First-principles data

formula & symmetry & system & functional & result & observed \\
\hline
SrHgBr4 & I41/a, No. 88 & - & r²SCAN+rVV10 & mean Bader basin volume (Sr) 19.3 Å³; mean Bader basin volume (Hg) 23.4 Å³; mean Bader basin volume (Br) 36.6 Å³ & - \\
Cu2CdSnTe2Se2 & Fmm2, No. 42 & - & r²SCAN+rVV10 & energy of formation -0.3 eV per atom & - \\
Ti3Si & P42/n, No. 86 & Ti 2p XPS peak, reference: titanium, in space group 194 & r²SCAN & binding energy from the Fermi level 453.46 eV; binding energy shift -0.34 eV; initial state part of the shift -0.25 eV; screening part of the shift -0.09 eV & - \\
film of tin monoxide (001) (P4/nmm) on Ba2ZnN2(001) (I4/mmm) & - & - & r²SCAN+rVV10 & work of separation 0.493 J/m²; shortest distance across 3.75 Å; interface dipole 2.16 eV & - \\
NiPTe & Pmn21, No. 31 & - & r²SCAN & energy of formation -0.2 eV per atom & - \\
BaMg2FeH8 & P-3m1, No. 164 & (0001) facet, outermost layer 3 H, subsurface Mg, from the bulk band edges & HSE06 & surface ionization energy 5.6 eV & - \\
BiSb3Se6 & P21/m, No. 11 & - & r²SCAN+rVV10 & vibrational free energy (50 K) 19 meV/atom; vibrational free energy (100 K) 11 meV/atom; vibrational free energy (200 K) -18 meV/atom; vibrational free energy (298 K) -59 meV/atom; vibrational free energy (600 K) -230 meV/atom; vibrational free energy (1000 K) -515 meV/atom & - \\
Ba0.5Sr0.5Hf0.5Ti0.5O3/Y0.5La0.5ScO3 heterojunction on a (001) GdScO3 substrate & - & - & a dielectric-dependent hybrid + SOC & hole barrier from the first layer into the second -0.199 eV; calculated first layer's gap 4.477 eV; calculated second layer's gap 6.345 eV & - \\
Sn3Pb3Se5Te & P3m1, No. 156 & - & HSE06 & calculated band gap 0.3 eV & - \\
Ag3Sn2Si3P6 & I-43m, No. 217 & - & r²SCAN & bulk over shear modulus 1.96; longitudinal sound speed 5.11 km/s; transverse sound speed 2.82 km/s; mean sound speed 3.14 km/s; Debye temperature 344 K; minimum lattice thermal conductivity 0.81 W/(m K) & - \\
Al4CO4 & Cmc21, No. 36 & Pb replacing Al (PbAl) (site 3 of 3), dopant: Pb, 12.5% & LDA & net spin moment of the cell 1 μB; largest spin moment on one atom 0.451 μB & - \\
Cs4NaCe3Se8 & R-3m, No. 166 & - & r²SCAN+rVV10 & field gradient Vzz (Na) 0.29 ×10²¹ V/m²; field gradient's asymmetry (Na) 0.00; quadrupole coupling size (Na) 0.718 MHz; highest NQR line (Na) 0.359 MHz & - \\
MnPd3Pt4 & I4/mmm, No. 139 & - & r²SCAN & energy of formation -0.3 eV per atom & - \\
Cu5Si3 & I4/mmm & - & r²SCAN & net moment 0.0 μB per atom & - \\
C12H15NO6 & P21, No. 4 & - & r²SCAN+rVV10 & field gradient Vzz (N) -7.27 ×10²¹ V/m²; field gradient's asymmetry (N) 0.48; quadrupole coupling size (N) 3.59 MHz; highest NQR line (N) 3.13 MHz & - \\
Pd3Te2 & Ibam, No. 72 & - & r²SCAN & states at the Fermi level 0.59 per eV per atom & - \\
K2Ag4Se3 & C2/m, No. 12 & - & r²SCAN & hole mass (along b) 0.13 m_e; hole mass (at 2° from c) 1.3 m_e; hole mass (at 2° from the normal to the bc plane) 3.5 m_e & - \\
CrPd2Pt & P4/mmm, No. 123 & - & r²SCAN & nearest neighbours (Cr–Pd) 2.75 Å; nearest neighbours (Pd–Pt) 2.75 Å & - \\
Ba2PdCmO6 & Fm-3m & - & HSE06 & calculated gap of one spin 3.67 eV & - \\
Ga2SbP & I-42d, No. 122 & O replacing P (OP), at the defect's most favorable μ limit & r²SCAN with HSE06 band edges & formation energy with Fermi level in mid gap 1.97 eV & - \\
DyZn5 & P6/mmm, No. 191 & - & r²SCAN & unscreened plasma energy of free electrons 5.33 eV; least unscreened plasma energy over polarisations 5.07 eV; lowest plasmon 11.87 eV; sunlight absorbed by an opaque piece 41 %; daylight through a 10 nm film 19 %; width of hyperbolic range 0.00 eV & - \\
Ir3Si & I4/mcm & - & r²SCAN & energy of formation -0.4 eV per atom & formation enthalpy = -36.7 kcal/mol (298 K) \\
ZnPInS4 & Imma & - & PBEsol & lowest optical phonon at the zone centre (negative if imaginary) -147.7 cm⁻¹ & - \\
ThRuAl & Pnma, No. 62 & 99Ru Mössbauer spectroscopy & r²SCAN & isomer shift against Ru metal (Ru) -0.01 mm/s; quadrupole coupling (Ru) 0.75 mm/s; field gradient Vzz (Ru) 9.73 ×10²¹ V/m²; field gradient's asymmetry (Ru) 0.70 & - \\